{"compound": "Hf2Zr4Ni3Ru3", "space_group": "I4/mmm", "method": "r2SCAN meta-GGA", "unit cell volume (24 atoms) [Å³]": 402.4, "volume per atom [Å³]": 16.77}
{"compound": "Cu", "method": "r2SCAN meta-GGA", "unit cell volume (4 atoms) [Å³]": 45.91}
{"compound": "3R-NbS2", "method": "vdW-DF3-opt2", "unit cell volume (hexagonal axes, 9 atoms) [Å³]": 171.8}
{"compound": "pyrochlore Tl2Ir2O7", "method": "r2SCAN meta-GGA", "unit cell volume [Å³]": 1069, "number of formula units Z": 8}
{"compound": "La3Gd3AuBi2", "space_group": "P-62m", "method": "r2SCAN meta-GGA", "unit cell volume [Å³]": 288.7, "number of formula units Z": 1, "volume per atom [Å³]": 32.08}
{"compound": "Ta3C2", "space_group": "P63mc", "method": "r2SCAN meta-GGA", "unit cell volume (Z = 2) [Å³]": 127.6}
{"compound": "MnSiO3", "space_group": "P21/c", "method": "B3LYP", "unit cell volume (40 atoms) [Å³]": 486.0}
{"compound": "GaSO3Cl2F", "space_group": "P1", "method": "r2SCAN+rVV10", "unit cell volume (8 atoms) [Å³]": 158.0, "volume per atom [Å³]": 19.75}
{"compound": "HfZr3Ag2", "space_group": "P4mm", "method": "HSE06 hybrid DFT", "unit cell volume [Å³]": 127.6, "number of atoms in the cell": 6, "volume per atom [Å³]": 21.27}
{"compound": "Co2NCl", "space_group": "P3m1", "method": "DFT (PBE)", "remark": "doubtful", "unit cell volume (4 atoms) [Å³]": 52.24}
{"compound": "RbPuGeTe3", "space_group": "P21/m", "method": "r2SCAN+rVV10", "unit cell volume [Å³]": 448.6, "number of formula units Z": 2}
{"compound": "K2HfH6", "space_group": "P-62m", "method": "r2SCAN meta-GGA", "unit cell volume (Z = 1) [Å³]": 112.1, "volume per atom [Å³]": 12.46}